Compound & Symmetry & Theory & Remark & Result \\
\hline
tetragonal ordered Si$_{0.5}$Ge$_{0.5}$C & P4/mmm & r²SCAN+rVV10 & - & unit cell volume 37.12 Å³; number of atoms in the cell 4 \\
La3Bi2Te3 & I4/mmm & r²SCAN+rVV10 & - & unit cell volume (Z = 2) 545.0 Å³ \\
L10 CoPt & P4/mmm & DFT-HSE06 & doubtful: the cell isn't fully relaxed & unit cell volume 28.43 Å³; number of atoms in the cell 2 \\
orthorhombic In$_3$GaSb$_4$ & Amm2 & MACE-MPA-0 (machine-learned potential) & - & unit cell volume 551.8 Å³; number of formula units Z 2 \\